Fe₄Pd₂Rh₅ (C2/m)
functional: DFT (r2SCAN)
palladium electric field gradient (Vzz): -2.49 ×10²¹ V/m²
palladium electric field gradient (EFG) asymmetry parameter: 0.18
unsigned quadrupole coupling constant (QCC) of Pd: 39.7 MHz
max. NQR freq. (Pd): 11.8 MHz

Cs₂O₁₂PdPu₃ (R-3)
functional: r2SCAN+U
energy above the convex hull: 65 meV per atom
ρ: 6.73 g/cm3

AgBiO₄Zn (Imma), electrons as charge carriers
functional: HSE06 + SOC
peak thermoelectric power factor per relaxation time at 300 K: 2.1 ×10¹⁰ W/(m K² s)
peak thermoelectric power factor per relaxation time at 600 K: 5.7 ×10¹⁰ W/(m K² s)
peak thermoelectric power factor per relaxation time at 900 K: 10 ×10¹⁰ W/(m K² s)

FeCo4 (R-3m)
functional: DFT (r2SCAN)
interband contribution to ε2 at 0.5 eV: 71
interband contribution to ε2 at 0.75 eV: 30
interband contribution to ε2 at 1 eV: 16
interband contribution to ε2 at 1.25 eV: 11
interband contribution to ε2 at 1.5 eV: 8.8
interband contribution to ε2 at 2 eV: 13

L21 AlPd₂Ti
functional: DFT (r2SCAN)
interband contribution to ε2 at 3 eV: 8.3
interband contribution to ε2 at 5 eV: 9.3

Bi2InS4I (C2/m), -3% biaxial strain in the (001) plane
functional: PET-MAD-S 1.6 (machine-learned potential)
total energy per atom referenced to zero strain: 12.71 meV per atom
average in-plane stress (tensile positive): -2.580 GPa

O₂ScTl (R-3m)
functional: hybrid DFT (HSE06)
calculated smallest direct band-gap energy Eg,dir: 1.75 eV
calculated SOC-corrected band gap: 1.32 eV

Bi₂Ca₃O₇ (Cmc2₁)
functional: DFT (r2SCAN)
calculated SOC-corrected band gap: 0.00 eV

CuGa₂Pd (Fm-3m)
functional: GAM
remark: without LO-TO splitting
maximum zone-center phonon frequency (no LO-TO splitting): 197 cm-1

Bi₂O₆W (Aea2), V_O migration, ion charge: -2, path: the easiest
functional: r2SCAN on a learned potential's paths
barrier height for migration: 0.39 eV

Hf3Co2Ir (Cmmm)
functional: DFT (r2SCAN)
net magnetization: 0.45 μB/atom

melt-quenched amorphous Sn–O (33.3 at.% Sn and 66.7 at.% O), electrons trapped by the film itself, averaged over sites
functional: DFT (r2SCAN)
remark: the same calculation in HSE06 failed its lab check; a learned potential made the glass; only 1 of 6 sites gave a value
(0/2−) thermodynamic transition level above the valence band edge: 2.54 eV

Ag₂SiTe₄Zn(102) surface (I-4)
functional: DFT (r2SCAN)
surface energy per unit area: 0.34 J/m2

Y4GaS3 (I4/mmm)
functional: r2SCAN+rVV10
E_form: -1.96 eV atom⁻¹

LaSc₃ (P-6m2)
functional: DFT (r2SCAN)
interband contribution to ε2 at 3 eV: 9.4
interband contribution to ε2 at 5 eV: 3.7

CuNb₃Ru₄(100) surface (I4/mmm), 4.4 Å thick film
functional: HISS
remark: doubtful: it includes the strain energy of another functional's geometry
surface energy per unit area: 2.73 J/m2